compound  symmetry  theory  result
PtNi₂  Cmcm  r2SCAN  cell volume V (12 atoms) 147.5 Å³
Mn₂Al₂Ge  P3̄m1  BEEF-vdW  unit-cell volume (5 atoms) 75.25 Å³